{"compound": "Pb4S3Se", "space_group": "Cmmm", "method": "PBE", "unit cell volume [Å³]": 445.0, "number of formula units Z": 2}
{"compound": "Fe2CoNi", "space_group": "Pmmm", "method": "MACE-MPA-0 (machine-learned potential)", "cell volume V (4 atoms) [Å³]": 45.92, "volume per atom [Å³]": 11.48}
{"compound": "ZrTiNb2Ge2", "space_group": "Fmm2", "method": "r2SCAN", "cell volume (24 atoms) [Å³]": 428.2, "volume per atom [Å³]": 17.84}
{"compound": "VWMo", "space_group": "P3m1", "method": "revTPSS", "conventional cell volume (3 atoms) [Å³]": 44.13}
{"compound": "Sn2Pb2Ge4SeS7", "space_group": "Cm", "method": "rVV10", "volume of the unit cell (32 atoms) [Å³]": 786.9}
{"compound": "Ta2MoN3", "space_group": "P-6", "method": "MACE-MPA-0 (machine-learned potential)", "cell volume V (Z = 1) [Å³]": 65.73}
{"compound": "HgZnSSe", "space_group": "P3m1", "method": "Stillinger-Weber (force field)", "conventional cell volume [Å³]": 96.04, "number of formula units Z": 1}
{"compound": "W2Au", "space_group": "I4/mmm", "method": "r2SCAN", "conventional cell volume (Z = 2) [Å³]": 97.86}
{"compound": "gamma-TiCu", "space_group": "P4/nmm", "method": "PET-OMat-S (machine-learned potential)", "volume of the unit cell (Z = 2) [Å³]": 57.37}
{"compound": "Y2CoPtC", "space_group": "P4/mmm", "method": "HSE06", "unit cell volume [Å³]": 87.03, "number of formula units Z": 1, "volume per atom [Å³]": 17.41}
{"compound": "vanadium monoselenide (VSe)", "space_group": "P63/mmc", "method": "LDA", "remark": "not the ground state", "unit cell volume [Å³]": 64.14, "number of formula units Z": 2}
{"compound": "BSF", "space_group": "P3m1", "method": "rev-vdW-DF2", "cell volume V [Å³]": 41.31, "number of formula units Z": 1, "volume per atom [Å³]": 13.77}
{"compound": "Zn2SnSiN4", "space_group": "Pc", "method": "MACE-MPA-0 (machine-learned potential)", "unit cell volume [Å³]": 196.2, "number of formula units Z": 2}
{"compound": "Na2N3Br", "space_group": "P4/mbm", "method": "PBEsol", "volume of the unit cell (12 atoms) [Å³]": 202.6}
{"compound": "C12H16Br2N4NiO4", "space_group": "P21/c", "method": "r²SCAN+rVV10", "volume of the conventional unit cell (78 atoms) [Å³]": 803.4, "volume per atom [Å³]": 10.30}
{"compound": "BaCuVO3(PO4)", "space_group": "Pnma", "method": "r²SCAN+U", "unit-cell volume [Å³]": 591.4, "number of formula units Z": 4}
{"compound": "Sn3S4Te2", "space_group": "P3m1", "method": "r²SCAN+D3(BJ)", "volume of the unit cell (Z = 1) [Å³]": 234.0}
{"compound": "In3Ga2AlP6", "space_group": "Cm", "method": "LDA", "cell volume (24 atoms) [Å³]": 533.7}
{"compound": "Sc5S7", "space_group": "C2/m", "method": "r2SCAN", "cell volume (24 atoms) [Å³]": 463.0}
{"compound": "defect chalcopyrite HgIn2Te4", "space_group": "I-4", "method": "BEEF-vdW", "cell volume V [Å³]": 534.2, "number of formula units Z": 2}
{"compound": "KYSn2O6", "space_group": "I-42m", "method": "PBEsol", "unit cell volume (Z = 2) [Å³]": 255.8}
{"compound": "yttrium hafnate (Y2Hf2O7)", "space_group": "Ama2", "method": "HSE06", "volume of the unit cell (44 atoms) [Å³]": 565.0, "volume per atom [Å³]": 12.84}
{"compound": "MnFeGe", "space_group": "P63/mmc", "method": "PBEsol", "unit-cell volume (6 atoms) [Å³]": 70.14}
{"compound": "hexagonal diamond tin", "space_group": "P63/mmc", "method": "LDA", "conventional cell volume [Å³]": 135.4, "number of atoms in the cell": 4}
{"compound": "Ti2AlC MAX phase", "space_group": "P63/mmc", "method": "PBE", "unit cell volume [Å³]": 111.9, "number of atoms in the cell": 8}
{"compound": "ordered Mg0.2Cd0.8O", "space_group": "I4/m", "method": "N12", "unit cell volume [Å³]": 245.9, "number of atoms in the cell": 20, "volume per atom [Å³]": 12.29}
{"compound": "Sn2S3Se", "space_group": "C2/m", "method": "HSE06+D3(BJ)", "unit cell volume [Å³]": 547.4, "number of atoms in the cell": 24}
{"compound": "Ag2PbCdCl6", "space_group": "R3", "method": "MS1", "unit cell volume (hexagonal axes) [Å³]": 802.5, "number of atoms in the cell": 30}
{"compound": "TbPtIn5", "space_group": "P4/mmm", "method": "r2SCAN", "unit-cell volume (Z = 1) [Å³]": 163.2}
{"compound": "Zr4N5", "space_group": "C2/m", "method": "MACE-MPA-0 (machine-learned potential)", "unit cell volume (18 atoms) [Å³]": 240.0}
{"compound": "Mo2RePt3", "space_group": "Pmma", "method": "PBEsol", "volume of the conventional unit cell (12 atoms) [Å³]": 177.4}
{"compound": "zinc-blende cadmium telluride", "space_group": "F-43m", "method": "PBE", "volume of the unit cell [Å³]": 290.6, "number of atoms in the cell": 8, "volume per atom [Å³]": 36.33}